Calculated properties

KLiN2H4S2O6 (P21); r²SCAN; second-order elastic constant C11: 38.5 GPa; second-order elastic constant C12: 16.8 GPa; second-order elastic constant C13: 14.8 GPa; second-order elastic constant C22: 46.6 GPa; second-order elastic constant C23: 18.6 GPa; second-order elastic constant C33: 38.6 GPa
γ-BIBO, Be substitutional on B (BeB), site 4e at 0.32 0.66 0.79; r2SCAN with HSE06 band edges (remark: further charges may be stable); number of unpaired spins in charge state 0: 1; number of unpaired spins in charge state -1: 0.00